Co2VO3(PO4) (space group Cm) by r2SCAN+U and HSE06 (remark: signs depend on the cell's orientation) -> e11 1.81 C/m2, e12 -0.22 C/m2, e13 0.01 C/m2, e15 -0.78 C/m2, e24 0.19 C/m2, e26 0.45 C/m2